{"compound": "K2ZnF4", "space_group": "I4/mmm", "method": "PBE0", "total magnetic moment per formula unit [μB]": 0.00}
{"compound": "Bi2Ge3Se6", "space_group": "R3m", "method": "r2SCAN+D4", "net moment [μB/formula unit]": 0.00}
{"compound": "CaMnSi", "space_group": "P4/nmm", "method": "GGA-PBE", "magnetic moment per formula unit [μB]": 0.00}
{"compound": "AlU", "space_group": "Pmma", "method": "r²SCAN", "magnetic moment per formula unit [μB]": 0.00}
{"compound": "AgNi4Pt5", "space_group": "P4/mmm", "method": "r2SCAN+rVV10", "total magnetic moment [μB/formula unit]": 5.27}
{"compound": "Ni5Fe", "space_group": "P4/mmm", "method": "HSEsol", "remark": "another spin order may be lower", "total magnetic moment per formula unit [μB]": 6.69}
{"compound": "Mg3Cd2S5", "space_group": "I-4m2", "method": "r²SCAN", "net magnetic moment [μB per formula unit]": 0.00}
{"compound": "NiWO4", "space_group": "P2/c", "method": "HISS", "remark": "not the ground state", "M_tot [μB per formula unit]": 2.00}